When ZnCdS2 (Pmn2_1) is calculated with WC, the calculated band gap is 1.27 eV.